r2SCAN+U, scaled to measurement gives the calcium indium gallium oxide CaInGaO₄ (Pnma) a Mn²⁺ emission energy (r2SCAN+U) of 2.20 eV. r2SCAN+U, scaled to measurement predicts that baghdadite (Ca₃ZrSi₂O₉) has a Mn²⁺ emission energy (r2SCAN+U) of 2.13 eV. r2SCAN+U, scaled to measurement gives the strontium zinc aluminum fluoride SrZnAlF₇ (C2/c) (ion: Mn2+) a Mn²⁺ emission energy (r2SCAN+U) of 2.32 eV. r2SCAN+U, scaled to measurement predicts that NaSrMoReO₈ (I4̄) has a Mn²⁺ emission energy (r2SCAN+U) of 2.49 eV.